Computed values

Crystal & Symmetry & Functional & Remark & Result \\
\hline
Y₄Ge₂N & I4/mmm, #139 & DFT-r2SCAN & - & magnetic moment 0.00 μB/formula unit \\
Fe₂BiBa₃O₉ & Pnnm, #58 & r2SCAN+U & the magnetic order is undecided & net magnetic moment 1.00 μB per formula unit \\
Sb₃AsTe₃ & R3m, #160 & r2SCAN+rVV10 & - & total spin moment 0.00 μB/formula unit \\
Ga₂NiCo₂CuFe₂ & P4̄m2, #115 & vdW-DF-cx & another spin order may be lower & net magnetic moment 7.23 μB/formula unit \\